We ran vdW-DF-cx on tetragonal Zr3Ti2Zn [#123] and found that its unit cell volume (Z = 1) is 114.4 Å³.
When rhombohedral Hg5STe4 [#160] is calculated with GGA-PBEsol, the unit cell volume (hexagonal axes, 30 atoms) is 981.8 Å³.
When monoclinic Sr2ZnGe3 [#8] is calculated with r2SCAN meta-GGA (remark: doubtful: it relaxed to a cell whose proportions differ from the given one's by over 8%), the unit cell volume (12 atoms) is 292.0 Å³.
When KSnF5 [C2/c] is calculated with r2SCAN meta-GGA, the unit cell volume (28 atoms) is 538.2 Å³.
We ran r2SCAN+rVV10 on tetragonal Ag3TiAl4 [#123] and found that its unit cell volume is 128.8 Å³ and its number of atoms in the cell is 8.
We ran r2SCAN meta-GGA on monoclinic Mg2SnCdSe4 [#12] and found that its unit cell volume is 366.3 Å³, its number of atoms in the cell is 16 and its volume per atom is 22.90 Å³.
When cubic Li8Be4SnGe3 [#215] is calculated with MACE-MPA-0 (machine-learned potential), the unit cell volume (16 atoms) is 202.1 Å³.
We ran DFT-LDA on monoclinic Mg2LaTaO6 [#12] and found that its unit cell volume (Z = 2) is 260.6 Å³.
We ran GGA-PBEsol on antiperovskite La3InC and found that its unit cell volume (Z = 1) is 139.8 Å³.
We ran r2SCAN meta-GGA on orthorhombic CsClO4 [#62] and found that its unit cell volume is 464.9 Å³ and its number of atoms in the cell is 24.
We ran DFT-LDA on CaLaZnCu [P3m1] and found that its unit cell volume is 97.18 Å³ and its number of formula units Z is 1.
We ran r2SCAN meta-GGA on trigonal Zn2SeS [#156] and found that its unit cell volume is 84.60 Å³ and its number of atoms in the cell is 4.
When PbGeAs2 [I-42d] is calculated with GGA-PBEsol, the unit cell volume (16 atoms) is 406.7 Å³.
We ran PET-MAD-S 1.6 (machine-learned potential) on La8Te [P-62m] and found that its unit cell volume (Z = 1) is 320.5 Å³.
We ran HSE06 hybrid DFT on tetragonal Ba2As [#139] and found that its unit cell volume (12 atoms) is 461.3 Å³ and its volume per atom is 38.44 Å³.
We ran GGA-PBEsol on orthorhombic HfZrC2 [#74] and found that its unit cell volume (32 atoms) is 399.8 Å³.
When ScRh3B2 [P6/mmm] is calculated with r2SCAN meta-GGA, the unit cell volume (Z = 1) is 75.24 Å³.
We ran PET-OMAD-S (machine-learned potential) on cubic Cs2SrCdCl6 [#225] and found that its unit cell volume (40 atoms) is 1259 Å³.
We ran r2SCAN meta-GGA on orthorhombic CdZnSeTe [#25] and found that its unit cell volume is 114.6 Å³ and its number of atoms in the cell is 4.
We ran GGA-PBEsol on rhombohedral Ti7Cr6 [#166] and found that its unit cell volume (hexagonal axes) is 542.1 Å³ and its number of atoms in the cell is 39.
We ran r2SCAN meta-GGA on rhombohedral ScTa3O6 [#148] and found that its unit cell volume (hexagonal axes) is 814.2 Å³ and its number of formula units Z is 6.
We ran r2SCAN meta-GGA on orthorhombic PbMo2O7 [#36] and found that its unit cell volume (40 atoms) is 523.6 Å³ and its volume per atom is 13.09 Å³.
When rock-salt ZnS is calculated with GGA-PBEsol, the unit cell volume is 126.6 Å³ and the number of formula units Z is 4.
We ran DFT-LDA on rhombohedral BaHgO2 [#166] and found that its unit cell volume (hexagonal axes) is 270.3 Å³, its number of atoms in the cell is 12 and its volume per atom is 22.53 Å³.
When HfSiO4 [I41/amd] is calculated with GGA-PBEsol, the unit cell volume (24 atoms) is 256.6 Å³ and the volume per atom is 10.69 Å³.
When tetragonal PaGeSb [#129] is calculated with r2SCAN meta-GGA, the unit cell volume is 148.6 Å³ and the number of formula units Z is 2.
We ran PBEsol+D3(BJ) on ZnSe [P42/mnm] and found that its unit cell volume is 182.4 Å³ and its number of atoms in the cell is 8.
We ran GGA-PBEsol on PdCu4Al4Sn [Cm] and found that its unit cell volume (Z = 2) is 296.4 Å³.
When trigonal Zn2Al7 [#162] is calculated with GGA-PBEsol, the unit cell volume is 142.5 Å³ and the number of formula units Z is 1.
When trigonal In2Ga6Se5S3 [#156] is calculated with PBE+D3(BJ), the unit cell volume is 393.4 Å³, the number of formula units Z is 1 and the volume per atom is 24.59 Å³.
When trigonal SnSbTe [#164] is calculated with r2SCAN meta-GGA, the unit cell volume is 187.1 Å³ and the number of atoms in the cell is 6.
When orthorhombic CsNa2TaS4 [#40] is calculated with r2SCAN+rVV10, the unit cell volume is 1092 Å³ and the number of atoms in the cell is 32.